Calculated properties

Compound & Space group & Functional & E above hull [meV atom⁻¹] & Cohesive energy (E_coh) [eV per atom] & Total DOS at the Fermi energy [per eV per atom] & Sommerfeld constant without mass enhancement [mJ/(mol K²)] & ρ_calc [g/cm^3] & Formation energy with SOC [eV per atom] \\
\hline
Mn3Pt12Ag & P4/mmm, tetragonal & r2SCAN & 16 & 5.43 & 0.78 & 29.4 & 17.94 & -0.363 \\